- PdAu6 in #166: r2SCAN E_form -0.03 eV per atom
- Pb2IBrF2 in P4mm: r²SCAN+rVV10 E_form -1.78 eV per atom
- Pt6Cu5As in #71: r2SCAN E_form -0.20 eV per atom
- C11H15N3O3S in #2: r²SCAN+rVV10 E_form -0.16 eV per atom
- MnGaAlTe3Se in #1: r²SCAN+rVV10 E_form -0.58 eV per atom
- Ba4In6O13 in #45: r2SCAN E_form -2.20 eV per atom
- SrAu5 in F-43m: r2SCAN E_form -0.46 eV per atom
- Lu2Ni17 in #194: r2SCAN E_form -0.18 eV per atom